First-principles data

LiSrAsS<sub>3</sub> (P2<sub>1</sub>/c) was studied in r2SCAN, where its m<sub>h</sub>* along c equals 1.2 m0, its hole effective mass along b equals 1.8 m0 and its m<sub>h</sub>* (⊥ bc plane) equals 17 m0.